Q: What does r2SCAN give for Hf2TiN2 in C2/m?
A: The crystal density is 11.04 g cm⁻³, the ΔE vs. competing phases is 28 meV per atom, the E_coh per atom is 7.01 eV per atom and the total DOS at the Fermi energy is 0.37 per eV per atom.

Q: What does r2SCAN+rVV10 give for SnGeSiS6 in Fdd2?
A: The crystal density is 3.15 g cm⁻³, the ΔE vs. competing phases is 36 meV per atom and the E_coh per atom is 3.94 eV per atom.

Task: estimate the r2SCAN result for HfNb2O5 in P-1.
Answer: crystal density 6.64 g cm⁻³, ΔE vs. competing phases 58 meV per atom and E_coh per atom 7.17 eV per atom

Q: What does r2SCAN give for LiZn12 in I4/mmm?
A: The crystal density is 6.75 g cm⁻³, the ΔE vs. competing phases is 36 meV per atom, the E_coh per atom is 1.51 eV per atom and the total DOS at the Fermi energy is 0.34 per eV per atom.

Task: estimate the r2SCAN result for LaPd2VO6 in P-1.
Answer: crystal density 5.66 g cm⁻³, ΔE vs. competing phases 151 meV per atom and E_coh per atom 5.44 eV per atom

Task: estimate the r2SCAN result for TiNb2Mo4 in R3m.
Answer: crystal density 8.677 g cm⁻³, nearest-neighbor distance averaged over all atoms 2.698 Å, unit cell dimension a 3.018 Å, lattice constant c 44.94 Å and mean distance between the titanium site and the 12 closest atoms 2.921 Å

Task: estimate the r2SCAN result for Ni3CoTe8 in P-3m1.
Answer: crystal density 7.37 g cm⁻³, ΔE vs. competing phases -3 meV per atom, E_coh per atom 3.29 eV per atom and total DOS at the Fermi energy 0.44 per eV per atom

Q: What does r2SCAN+rVV10 give for GeV2S7 in P-1?
A: The crystal density is 2.76 g cm⁻³, the ΔE vs. competing phases is 141 meV per atom and the E_coh per atom is 4.17 eV per atom.

Q: What does r2SCAN give for MnRhZnAl2 in I4mm?
A: The crystal density is 6.73 g cm⁻³, the E_coh per atom is 4.00 eV per atom and the total DOS at the Fermi energy is 0.197 per eV per atom.

Task: estimate the r2SCAN result for Sc2MoN in P4/nmm.
Answer: crystal density 5.42 g cm⁻³, ΔE vs. competing phases 14 meV per atom, E_coh per atom 5.71 eV per atom and total DOS at the Fermi energy 0.38 per eV per atom

Task: estimate the r2SCAN+rVV10 result for Ta0.67Ba0.33O2 glass (remark: a learned potential made the glass).
Answer: volumetric mass density 6.88 g cm⁻³

Task: estimate the r2SCAN+rVV10 result for Sr3GeO in Imma.
Answer: crystal density 4.60 g cm⁻³

Task: estimate the r2SCAN result for NiCu7 in Fm-3m.
Answer: crystal density 9.31 g cm⁻³, ΔE vs. competing phases 6 meV per atom, E_coh per atom 3.98 eV per atom and total DOS at the Fermi energy 0.30 per eV per atom

Q: What does r2SCAN give for Dy3S4 in I-43d?
A: The crystal density is 7.18 g cm⁻³, the ΔE vs. competing phases is 103 meV per atom and the total DOS at the Fermi energy is 0.60 per eV per atom.

Task: estimate the r2SCAN result for BaGa3SbO5 in P-1.
Answer: crystal density 5.72 g cm⁻³, ΔE vs. competing phases 105 meV per atom, E_coh per atom 4.71 eV per atom and total DOS at the Fermi energy 0.06 per eV per atom

Task: estimate the r2SCAN result for BaFe2O4 in I41/a.
Answer: crystal density 5.46 g cm⁻³, ΔE vs. competing phases 210 meV per atom and E_coh per atom 5.22 eV per atom
Experimentally, BaFe2O4 (hexagonal, P63/mmc) has a density of 4.78 g/cm³ (298 K, X-ray).

Task: estimate the r2SCAN+rVV10 result for PdGeSe in P213.
Answer: crystal density 7.72 g cm⁻³, ΔE vs. competing phases 28 meV per atom and E_coh per atom 4.16 eV per atom

Q: What does r2SCAN+rVV10 give for amorphous Ge47Se30Te23 (remark: a learned potential made the glass)?
A: The mass per unit volume is 5.108 g cm⁻³, the Young's modulus is 29.881 GPa, the mean coordination number is 2.927, the average bond length is 2.593 Å and the formation energy is -0.053 eV per atom.

Task: estimate the r2SCAN result for Cu3Ag in P4/nmm.
Answer: crystal density 9.59 g cm⁻³, ΔE vs. competing phases 57 meV per atom, E_coh per atom 3.58 eV per atom and total DOS at the Fermi energy 0.29 per eV per atom

Task: estimate the a learned potential result for Se0.456As0.38Sb0.09S0.074 glass.
Answer: density (d) 4.307 g cm⁻³, number density 33.339 atoms/nm³ and mean coordination number 2.497

Task: estimate the r2SCAN+rVV10 result for Ru2Ag3As5 in P21/c.
Answer: crystal density 8.55 g cm⁻³, ΔE vs. competing phases 45 meV per atom, E_coh per atom 4.06 eV per atom and total DOS at the Fermi energy 0.12 per eV per atom

Q: What does r2SCAN+rVV10 give for Ba4IrPd in C2/c?
A: The crystal density is 5.61 g cm⁻³.

Q: What does r2SCAN+rVV10 give for amorphous Al48Si38Hf14 oxide (remark: a learned potential made the glass)?
A: The mass per unit volume is 3.651 g cm⁻³, the Young's modulus is 99.497 GPa, the average cation coordination number is 4.441, the average bond length is 1.789 Å and the formation energy is -3.157 eV per atom.

Task: estimate the r2SCAN result for Sr2Pt4ZnSn3 in P-4m2.
Answer: crystal density 10.2 g cm⁻³